DFT results

Crystal; Symmetry; System; experiment; Method; Formation enthalpy [eV/atom]
LuSeS; No. 129; -; -; vdW-DF3-opt2; -1.63
TmZn5; P6/mmm; -; -; r2SCAN; -0.32
SbSe₂Br₇; No. 2; -; -; r2SCAN+D4; -0.27
MoOCl3; P42/mnm; -; MoOCl3 (phase not stated): formation enthalpy = -623.08 kJ/mol; r2SCAN+rVV10; -1.40
Sr₃PbN; No. 221; -; -; r2SCAN; -0.76
Ba₃Au₂O₆; No. 12; no spin; -; r2SCAN+rVV10; -1.88
S3O4Cl6; C2; -; -; r2SCAN+D4; -0.56
ScInN2; R3m; -; -; LDA; -1.10
2H-CuScO₂; No. 194; -; -; r2SCAN; -2.58
MnPt(CN)₂; No. 12; -; -; r2SCAN; 0.04
BaZnGe₂Se₆; No. 1; -; -; PBEsol; -0.72
HgWO₄; No. 88; -; HgWO4 (C2/c): formation enthalpy = -937 kJ/mol (298 K); r2SCAN+rVV10; -1.70
LiBaPdSi; No. 129; -; -; r2SCAN; -0.45
TaTiAl₂; No. 123; 1 + 1 superlattice; -; PBEsol; -0.32
Rb2KCrF6; Fm-3m; -; -; r2SCAN; -3.15
MnCuGe; No. 186; -; -; r2SCAN; -0.08